DFT results

Sr2TiSiO6 (P212121) by r2SCAN meta-GGA => calculated least direct gap 3.96 eV
Sr6Ir5O15 (R32) by HSE06 hybrid DFT => calculated least direct gap 1.47 eV
SrRuTeO6 (P312) by GW (G0W0 from r2SCAN) => calculated least direct gap 1.41 eV, quasiparticle weight at valence top 0.68, quasiparticle weight at conduction bottom 0.70
RbLaTiO4 (P4/nmm) by HSE06 hybrid DFT => calculated least direct gap 4.21 eV, calculated band gap with spin-orbit coupling 4.05 eV
CsCaYBr6 (P-31c) by r2SCAN+rVV10 => calculated least direct gap 5.12 eV
K2Au2SnS4 (P-1) by rVV10 => calculated least direct gap 1.58 eV
Ce2SbON (I-4m2) by HSE06 hybrid DFT => calculated least direct gap 0.30 eV, calculated band gap with spin-orbit coupling 0.07 eV, calculated least direct gap with spin-orbit coupling 0.07 eV
TaNb3V4O20 (Pm) by HSE06 hybrid DFT => calculated least direct gap 3.37 eV, calculated band gap with spin-orbit coupling 3.32 eV